Computed values

r²SCAN+rVV10 gives triclinic Tb6RhBr10 [P-1] a NN Tb–Rh separation of 2.61 angstrom and a NN Tb–Br separation of 2.79 angstrom.

r2SCAN gives tetragonal ordered SrGa3.5Al0.5 [P-4m2] a shortest Ga–Ga bond length of 2.52 angstrom, a NN Ga–Al separation of 2.64 angstrom and a NN Sr–Ga separation of 3.36 angstrom.

r²SCAN+rVV10 predicts that 3R-Nb2CS2 has a NN Nb–C separation of 2.24 angstrom and a NN Nb–S separation of 2.49 angstrom.

r²SCAN+U gives trigonal Rb3Ce(BO3)2 [P-3m1] a NN B–O separation of 1.39 angstrom, a NN Ce–O separation of 2.40 angstrom and a NN Rb–O separation of 2.89 angstrom.

r²SCAN+U+rVV10 gives Zn2MnBr6 [Ibam] a NN Zn–Br separation of 2.41 angstrom and a NN Mn–Br separation of 2.53 angstrom.

r2SCAN gives Pd5InAl [P4/mmm] a NN Pd–Al separation of 2.50 angstrom, a NN Pd–In separation of 2.82 angstrom and a shortest Pd–Pd bond length of 2.82 angstrom.

r²SCAN+rVV10 predicts that monoclinic Cs3GdO3 [C2/m] has a NN Gd–O separation of 2.13 angstrom and a NN Cs–O separation of 2.77 angstrom.

r2SCAN gives Na3AgS2 [Ibam] a NN Ag–S separation of 2.39 angstrom and a NN Na–S separation of 2.75 angstrom.